DFT results

Crystal	Symmetry	Method	Remark	Result
LiMnO4	#14	r2SCAN+rVV10	-	unit cell volume 278.6 Å³; number of atoms in the cell 24; volume per atom 11.61 Å³
TaNb3C3	#160	DFT-PBEsol	-	unit cell volume (hexagonal axes, 21 atoms) 256.1 Å³
MgSn2Zn3Se6	#157	DFT (LDA)	-	unit cell volume 311.0 Å³; number of formula units Z 1
Sc2Ir4SnGe	#129	r2SCAN+rVV10	-	unit cell volume 250.8 Å³; number of formula units Z 2; volume per atom 15.68 Å³
RhCo3Ni2Al6	#12	DFT (r2SCAN)	doubtful	unit cell volume (Z = 2) 286.4 Å³
RhAl3	#221	DFT-PBEsol	-	unit cell volume 56.73 Å³; number of atoms in the cell 4
PtS2	P-3m1	SevenNet-0+D3(BJ) (machine-learned potential)	-	unit cell volume 52.29 Å³; number of atoms in the cell 3
C20H10N4O2	P-1	r2SCAN+rVV10	-	unit cell volume 350.5 Å³; number of atoms in the cell 36
RbNaLiSb	R3m	mBEEF	-	unit cell volume (hexagonal axes) 422.8 Å³; number of atoms in the cell 12
In3GaN2SbAs	#8	SevenNet-0 (machine-learned potential)	doubtful: it relaxed to a cell whose proportions differ from the given one's by over 8%	unit cell volume 348.4 Å³; number of formula units Z 2; volume per atom 21.78 Å³
Ta2WMo	#99	DFT (r2SCAN)	-	unit cell volume 67.27 Å³; number of formula units Z 1
TaNb5N10	#8	DFT (r2SCAN)	-	unit cell volume 410.6 Å³; number of formula units Z 2; volume per atom 12.83 Å³
Li2Ni3Zn4	#164	DFT (r2SCAN)	-	unit cell volume (9 atoms) 106.6 Å³
RhSn2	#140	HSEsol	-	unit cell volume (Z = 4) 226.7 Å³; volume per atom 18.89 Å³
HfWN	#156	PET-OMat-S (machine-learned potential)	-	unit cell volume 41.23 Å³; number of atoms in the cell 3; volume per atom 13.74 Å³
monoclinic CoGe	#12	SevenNet-l3i5 (machine-learned potential)	-	unit cell volume (Z = 8) 214.8 Å³; volume per atom 13.42 Å³